orthorhombic Sc5Rh6In in Immm by r²SCAN → lightness in the CIE L*a*b* color space 72, a* value 6, CIELAB b* 14, C* 15
monoclinic WSb2S in C2/m by r²SCAN → lightness in the CIE L*a*b* color space 73, a* value 1, CIELAB b* 0.00, C* 1
hexagonal MgPd3Au2 in P-62m by r²SCAN → lightness in the CIE L*a*b* color space 80, a* value 1, CIELAB b* 1, C* 2
tetragonal CaFeB in P4/nmm by r2SCAN+rVV10 → lightness in the CIE L*a*b* color space 66, a* value 0.00, CIELAB b* -1, C* 1
orthorhombic Ru2Ir in Cmcm by r²SCAN → lightness in the CIE L*a*b* color space 86, a* value -2, CIELAB b* -3, C* 4
orthorhombic SrMg5In2 in Immm by r²SCAN → lightness in the CIE L*a*b* color space 86, a* value 0.00, CIELAB b* -2, C* 2
hexagonal LaPdPt4 in P-6m2 by r²SCAN → lightness in the CIE L*a*b* color space 83, a* value -1, CIELAB b* 3, C* 3
WGe2 in Pnma by r²SCAN → lightness in the CIE L*a*b* color space 74, a* value -1, CIELAB b* -2, C* 2
orthorhombic Mg5BiSb2 in Immm by r2SCAN+rVV10 → lightness in the CIE L*a*b* color space 72, a* value 1, CIELAB b* 0.00, C* 1
monoclinic La2YScTe4 in P2/m by r2SCAN+rVV10 → lightness in the CIE L*a*b* color space 50, a* value 18, CIELAB b* 7, C* 19
monoclinic Sc6AsTe3Se2 in C2/m by r²SCAN → lightness in the CIE L*a*b* color space 57, a* value 6, CIELAB b* 0.00, C* 6
orthorhombic Ca2LaRhPt2Pb3 in Amm2 by r²SCAN → lightness in the CIE L*a*b* color space 77, a* value -1, CIELAB b* 4, C* 4
cubic Ni3CdN in Pm-3m by r²SCAN → lightness in the CIE L*a*b* color space 67, a* value 3, CIELAB b* -1, C* 4
hexagonal Ca2Pd6P3 in P-62m by r²SCAN → lightness in the CIE L*a*b* color space 77, a* value 0.00, CIELAB b* -1, C* 1